Calculated properties

rhombohedral KSmTe2 (space group R-3m) was studied in r2SCAN+rVV10, where its average on-site force constant of K equals 31 N/m, its average on-site force constant of Sm equals 94 N/m and its average on-site force constant of Te equals 74 N/m. cubic SrIrP (space group P2_13) was studied in DFT-r2SCAN, where its average on-site force constant of Sr equals 75 N/m, its average on-site force constant of Ir equals 216 N/m and its average on-site force constant of P equals 208 N/m. Within r2SCAN+U, monoclinic La2ScVO6 (space group P2_1/c) is found to have an average on-site force constant of La of 176 N/m, an average on-site force constant of Sc of 280 N/m, an average on-site force constant of V of 313 N/m and an average on-site force constant of O of 160 N/m.